Rb2AgBr3 [Pnma, #62] by r²SCAN+rVV10 shifted to the HSE06 gap -> lowest photon energy with direct absorption coefficient α_dir ≥ 1 μm⁻¹ 4.05 eV, theoretical absorption edge offset above E_g 0.04 eV, lowest photon energy with direct absorption coefficient α_dir ≥ 10 μm⁻¹ 4.79 eV, α at 589 nm (direct transitions only) 0.00 per μm, maximum theoretical PV efficiency for a 0.5-micrometer-thick absorber (direct absorption only) 0.0 %
Ba2CaAu3Bi4 [P-4m2, #115] by r²SCAN+rVV10 -> Ca quadrupolar coupling constant C_Q (absolute value) 0.876 MHz, highest NQR transition frequency for Ca 0.188 MHz
a-La0.7Si0.3O1.65 deposited on 4H-SiC by dielectric-dependent PBE0 (remark: a learned potential made the glass) -> theoretical energy gap of the insulator 6.035 eV
GeHf6C6Sn [R3m, #160] by LAK (remark: doubtful: it includes the strain energy of another functional's geometry) -> E_f -0.20 eV per atom